First-principles data

formula, space group, functional, electron effective mass m* [m₀]
monoclinic Hg2CdGeF6, "C2/m, #12", r²SCAN+rVV10, 0.58